Simulation summary

Li₂HgCl₄ (I-4, #82) was studied in HSEsol, where its magnetic moment equals 0.00 μB per formula unit.
Within r2SCAN+U, In₃CrF₆ (P4/mnc, #128) is found to have a magnetic moment of 0.00 μB per formula unit.